Computed values

Within r²SCAN+SOC, vacancy-ordered double perovskite Rb2TiCl6 is found to have a conventional cell volume of 1002 Å³ and a number of atoms in the cell of 36.
TiZnGe (space group No. 187) was studied in HSEsol, where its conventional cell volume (3 atoms) equals 44.21 Å³ and its volume per atom equals 14.74 Å³.
Within r²SCAN+rVV10, BF3·HF (space group No. 2) is found to have a conventional cell volume of 130.9 Å³ and a number of atoms in the cell of 12.
InGa2BSb4 (space group No. 160) was studied in r²SCAN+SOC, where its conventional cell volume (hexagonal axes, Z = 3) equals 663.5 Å³ and its volume per atom equals 27.65 Å³.